According to rev-vdW-DF2, Mo2SnS6 [P3m1] has a cell volume of 173.1 Å³ and a number of formula units Z of 1.

According to DFT (r2SCAN), Ag$_2$SiO$_5$ [C2/m, #12] has a cell volume V of 1081 Å³ and a number of formula units Z of 8.